Computed values

PBE gives TaV2B6 (space group R-3m) (remark: doubtful: it includes the strain energy of another functional's geometry) a TaB2–VB2 mixing energy (P6/mmm endmembers as reference) of 17.59 meV atom⁻¹.